Task: estimate the DFT (LDA) result for AgTe (F-43m, cubic).
Answer: unit cell volume (8 atoms) 228.4 Å³

Q: What does DFT-r2SCAN give for ZnIn2SnSb4 (I-42m)?
A: The unit cell volume is 534.3 Å³ and the number of formula units Z is 2.

Task: estimate the PBE+U result for RbMn7O12 (Im-3).
Answer: volume of the conventional unit cell (Z = 2) 425.6 Å³

Task: estimate the DFT-r2SCAN result for rock-salt thorium monoarsenide.
Answer: volume of the conventional unit cell (Z = 4) 217.2 Å³

Q: What does DFT-r2SCAN give for OsP2O (P21/m)?
A: The unit cell volume is 116.6 Å³, the number of atoms in the cell is 8 and the volume per atom is 14.58 Å³.

Q: What does DFT-PBEsol give for KNaTc2Cl12 (R-3m, rhombohedral)?
A: The unit cell volume (hexagonal axes) is 1172 Å³ and the number of atoms in the cell is 48.

Q: What does r2SCAN+U give for LiVF3 (P6_322, hexagonal)?
A: The unit cell volume is 111.9 Å³ and the number of atoms in the cell is 10.

Task: estimate the PET-OMat-S (machine-learned potential) result for ZrPtSi (Pnma, orthorhombic).
Answer: volume of the conventional unit cell (12 atoms) 198.4 Å³

Q: What does DFT-PBEsol give for HfNiAl5 (P4/mmm, tetragonal)?
A: The volume of the conventional unit cell is 110.8 Å³ and the number of atoms in the cell is 7.

Task: estimate the mBEEF result for HfV3Al2C2 (P3m1).
Answer: volume of the unit cell (8 atoms) 102.8 Å³

Q: What does DFT-r2SCAN give for NaCd2GaO4 (I-42m, tetragonal)?
A: The conventional cell volume (16 atoms) is 232.3 Å³.

Task: estimate the DFT-r2SCAN result for SnCo3Ge2 (P6/mmm).
Answer: volume of the unit cell 85.80 Å³ and number of formula units Z 1

Q: What does MACE-MPA-0+D3(BJ) (machine-learned potential) give for PS2 (C2/m)?
A: The volume of the unit cell is 247.3 Å³, the number of atoms in the cell is 12 and the volume per atom is 20.61 Å³.

Task: estimate the DFT-r2SCAN result for ScIn(BO3)2 (R-3, rhombohedral).
Answer: cell volume (hexagonal axes, Z = 3) 307.5 Å³

Q: What does DFT-PBEsol give for La3Hg2Sn4 (C2/m, monoclinic)?
A: The unit cell volume (Z = 2) is 507.6 Å³.

Task: estimate the DFT-PBE result for Al4P3As (P-4m2, tetragonal).
Answer: unit cell volume 172.0 Å³ and number of formula units Z 1

Q: What does DFT-PBEsol give for barium monoxide (P6_3/mmc, hexagonal)?
A: The unit-cell volume (Z = 2) is 96.48 Å³ and the volume per atom is 24.12 Å³.

Q: What does MACE-MPA-0+D3(BJ) (machine-learned potential) give for SrPbZr2O6 (P4mm)?
A: The unit-cell volume is 147.6 Å³ and the number of formula units Z is 1.

Task: estimate the DFT-PBEsol result for Na2InI3 (Immm, orthorhombic).
Answer: volume of the conventional unit cell 426.5 Å³ and number of formula units Z 2

Q: What does DFT-HSE06 give for NaBaYWO6 (F-43m)?
A: The volume of the conventional unit cell (Z = 4) is 568.4 Å³.

Task: estimate the TM result for Sr2ZrPt3Sb4 (P-4m2, tetragonal).
Answer: cell volume V 237.7 Å³, number of formula units Z 1 and volume per atom 23.77 Å³

Q: What does PET-OMAD-S+D3(BJ) (machine-learned potential) give for Cs2Te3 (Cmc2_1, orthorhombic)?
A: The unit cell volume is 785.7 Å³, the number of formula units Z is 4 and the volume per atom is 39.28 Å³.

Q: What does DFT (LDA) give for Ga3AlAs2Sb2 (P3m1, trigonal)?
A: The unit cell volume (8 atoms) is 199.9 Å³ and the volume per atom is 24.99 Å³.

Q: What does DFT-PBE give for NiAs-type titanium arsenide?
A: The volume of the conventional unit cell (4 atoms) is 71.07 Å³.

Task: estimate the DFT-r2SCAN result for Sr2PdSn2 (C2/m).
Answer: cell volume V (20 atoms) 579.2 Å³ and volume per atom 28.96 Å³

Q: What does DFT-r2SCAN give for orthorhombic calcium hafnate?
A: The volume of the conventional unit cell (Z = 4) is 253.8 Å³.

Task: estimate the DFT-HSE06 result for HfTaMo2Ge2 (P4mm, tetragonal).
Answer: volume of the conventional unit cell 99.47 Å³ and number of atoms in the cell 6

Task: estimate the DFT-r2SCAN result for Cs2KRhCl6 (Fm-3m).
Answer: unit cell volume (Z = 4) 1207 Å³ and volume per atom 30.18 Å³

Task: estimate the DFT-HSE06 result for BiOsO4 (C2/c).
Answer: unit cell volume 306.7 Å³, number of atoms in the cell 24 and volume per atom 12.78 Å³

Q: What does DFT-r2SCAN give for CuGa3P2Se2 (P-4m2, tetragonal)?
A: The unit cell volume is 168.1 Å³ and the number of formula units Z is 1.

Q: What does DFT-r2SCAN give for Ag5Sn (C2)?
A: The unit cell volume (Z = 2) is 218.9 Å³.

Q: What does DFT-r2SCAN give for Ti2Si3C3Sn2 (R3m, rhombohedral)?
A: The unit cell volume (hexagonal axes, Z = 3) is 466.2 Å³ and the volume per atom is 15.54 Å³.